First-principles data

compound	space group	case	functional	remark	ω_max(Γ) [cm^-1]
TlCdRhCl6	P312	-0.5% biaxial strain in the (10-10) plane	DFT-PBEsol	without LO-TO splitting	322
Ti3BC3	P4/mmm	-	PET-OMAD-S (machine-learned potential)	without LO-TO splitting	1345